Simulation summary

* AgBa4RhZn2 (P-6m2): r2SCAN+rVV10 bulk modulus 18 GPa